First-principles data

Hf6Zr3N (space group Cmc21) / DFT (r2SCAN) / second-order elastic constant C44 68.3 GPa / second-order elastic constant C55 67.0 GPa / second-order elastic constant C66 66.0 GPa
Pt₂Ge₅ (space group C2/c) / DFT (r2SCAN) / second-order elastic constant C11 228 GPa / second-order elastic constant C12 57.4 GPa / second-order elastic constant C13 90.1 GPa / second-order elastic constant C22 265 GPa / second-order elastic constant C23 64.5 GPa / second-order elastic constant C33 196 GPa
ZnSiAsP (space group I2₁2₁2₁) / DFT (r2SCAN) / second-order elastic constant C11 135 GPa / second-order elastic constant C12 56.9 GPa / second-order elastic constant C13 61.7 GPa / second-order elastic constant C22 135 GPa / second-order elastic constant C23 61.7 GPa / second-order elastic constant C33 133 GPa
PrC₆N₉ (space group Cmcm) / DFT (r2SCAN) / second-order elastic constant C11 141 GPa / second-order elastic constant C12 32.0 GPa / second-order elastic constant C13 36.9 GPa / second-order elastic constant C22 39.9 GPa / second-order elastic constant C23 9.3 GPa / second-order elastic constant C33 36.0 GPa
V₂P₃O₁₀ (space group P2₁/m) / r2SCAN+U / second-order elastic constant C46 16.0 GPa
HfTaCu₂Ge₄ (space group P4mm) / DFT (r2SCAN) / second-order elastic constant C11 249 GPa / second-order elastic constant C12 104 GPa / second-order elastic constant C13 101 GPa / second-order elastic constant C33 209 GPa / second-order elastic constant C44 102 GPa / second-order elastic constant C66 116 GPa
Sc₂ZnN (space group Cmcm) / DFT (r2SCAN) / second-order elastic constant C44 94.0 GPa / second-order elastic constant C55 92.8 GPa / second-order elastic constant C66 11.6 GPa
C₂₄H₂₀N₂O₆ (space group P1̄) / r2SCAN+rVV10 / second-order elastic constant C11 27.8 GPa / second-order elastic constant C12 7.8 GPa / second-order elastic constant C13 13.0 GPa / second-order elastic constant C22 18.2 GPa / second-order elastic constant C23 10.8 GPa / second-order elastic constant C33 18.6 GPa
AgAuS (space group P21/m) / r2SCAN+rVV10 / second-order elastic constant C11 43.8 GPa / second-order elastic constant C12 27.7 GPa / second-order elastic constant C13 31.0 GPa / second-order elastic constant C22 78.7 GPa / second-order elastic constant C23 42.2 GPa / second-order elastic constant C33 83.6 GPa
BaBiMgF₇ (space group P2₁/c) / DFT (r2SCAN) / second-order elastic constant C46 -6.0 GPa
CaB2C6 (space group Fmm2) / DFT (r2SCAN) / second-order elastic constant C44 12.2 GPa / second-order elastic constant C55 266 GPa / second-order elastic constant C66 17.2 GPa
SrMgZnAl₂ (space group Imm2) / DFT (r2SCAN) / second-order elastic constant C11 106 GPa / second-order elastic constant C12 16.4 GPa / second-order elastic constant C13 34.1 GPa / second-order elastic constant C22 98.8 GPa / second-order elastic constant C23 31.0 GPa / second-order elastic constant C33 90.4 GPa